Computed values

At the r²SCAN+rVV10 level, AgIrBr6 (C2/m) shows a ρλ figure of merit along the worst transport axis of 265 ×10⁻¹⁶ Ω m².

According to r²SCAN+rVV10, AgNb2Te4 (Pm, monoclinic) has a ρλ figure of merit along the worst transport axis of 92.7 ×10⁻¹⁶ Ω m².

At the r²SCAN level, ordered Sc2Te0.5Se0.5 (P21/m, monoclinic) shows a ρλ figure of merit along the worst transport axis of 37.6 ×10⁻¹⁶ Ω m² and a charge-current spin polarization Pj of 28 %.

According to r²SCAN, Ba2AlGe3 (Pmm2) has a ρλ figure of merit along the worst transport axis of 56.2 ×10⁻¹⁶ Ω m².